Simulation summary

- inverse perovskite La3InN: r²SCAN volume of the conventional unit cell 135.9 Å³, number of formula units Z 1, volume per atom 27.18 Å³
- GdLaPd2Sb4 (P4mm): MACE-MPA-0 (machine-learned potential) conventional cell volume 201.3 Å³, number of atoms in the cell 8
- tetragonal La2PSe (#123): PET-OMat-S (machine-learned potential) unit cell volume 111.8 Å³, number of atoms in the cell 4
- cubic NH4At (#215): PET-MAD-S 1.6 (machine-learned potential) volume of the conventional unit cell (6 atoms) 87.97 Å³
- tetragonal Sr3Al (#123): vdW-DF2 volume of the unit cell 169.4 Å³, number of formula units Z 1
- triclinic C26H34Ag2N10O6 (#2): r²SCAN+rVV10 volume of the unit cell 696.5 Å³, number of atoms in the cell 78, volume per atom 8.930 Å³
- monoclinic Al(SO4)(OH) (#15): r²SCAN unit cell volume 307.2 Å³, number of atoms in the cell 32, volume per atom 9.600 Å³
- cubic ReTeSe (#216): r²SCAN+rVV10 unit-cell volume 1071 Å³, number of formula units Z 16
- tetragonal WP (#109): r²SCAN unit cell volume 115.8 Å³, number of atoms in the cell 8, volume per atom 14.48 Å³
- monoclinic CuZn2Cl6 (#15): r²SCAN+U+rVV10 conventional cell volume (36 atoms) 843.8 Å³, volume per atom 23.44 Å³
- rhombohedral Ti3Nb3Ga2 (#155): PBEsol cell volume V (hexagonal axes, Z = 3) 389.5 Å³
- tetragonal BaSr2Ca3 (#123): HSE12s cell volume V 316.2 Å³, number of formula units Z 1
- Si6GeSn5 (Cm): PBEsol unit cell volume 662.6 Å³, number of formula units Z 2
- cubic Tl2ReI6 (#225): r²SCAN volume of the unit cell 1411 Å³, number of formula units Z 4
- orthorhombic Yb2Ag7 (#63): r²SCAN unit cell volume 723.6 Å³, number of formula units Z 4
- triclinic TlCuI2Br6 (#2): r²SCAN+rVV10 cell volume V 313.2 Å³, number of atoms in the cell 10